DFT results

formula & symmetry & theory & remark & result \\
\hline
WBO3 & P6_3/m & r²SCAN+U & without scattering by spins & lattice thermal conductivity along a at 300 K by the Boltzmann equation in r2SCAN+U 15.27 W/(m K); lattice thermal conductivity along b at 300 K by the Boltzmann equation in r2SCAN+U 15.27 W/(m K); lattice thermal conductivity along c at 300 K by the Boltzmann equation in r2SCAN+U 24.86 W/(m K); lattice thermal conductivity in its best direction at 300 K by the Boltzmann equation in r2SCAN+U 24.86 W/(m K); mean lattice thermal conductivity with one isotope of each element at 300 K by the Boltzmann equation in r2SCAN+U 18.81 W/(m K) \\
Ni4VO4(PO4)F2 & Cc & r²SCAN+U & without scattering by spins & lattice thermal conductivity along a at 300 K by the Boltzmann equation in r2SCAN+U 4.31 W/(m K); lattice thermal conductivity along b at 300 K by the Boltzmann equation in r2SCAN+U 4.60 W/(m K); lattice thermal conductivity along c at 300 K by the Boltzmann equation in r2SCAN+U 4.34 W/(m K); lattice thermal conductivity in its best direction at 300 K by the Boltzmann equation in r2SCAN+U 4.99 W/(m K); mean lattice thermal conductivity with one isotope of each element at 300 K by the Boltzmann equation in r2SCAN+U 4.57 W/(m K) \\
Pt2TiO6 & Pnnm & r²SCAN+U & - & lattice thermal conductivity along a at 300 K by the Boltzmann equation in r2SCAN+U 13.78 W/(m K); lattice thermal conductivity along b at 300 K by the Boltzmann equation in r2SCAN+U 16.80 W/(m K); lattice thermal conductivity along c at 300 K by the Boltzmann equation in r2SCAN+U 41.28 W/(m K); lattice thermal conductivity in its best direction at 300 K by the Boltzmann equation in r2SCAN+U 41.28 W/(m K); free path beyond which half of the heat is carried at 300 K by the Boltzmann equation in r2SCAN+U 72.3 nm; mean lattice thermal conductivity with one isotope of each element at 300 K by the Boltzmann equation in r2SCAN+U 24.13 W/(m K) \\